Within PBE+D3(BJ), BiF5 [I4/m] (remark: doubtful) is found to have a unit cell volume (Z = 2) of 187.4 Å³ and a volume per atom of 15.61 Å³.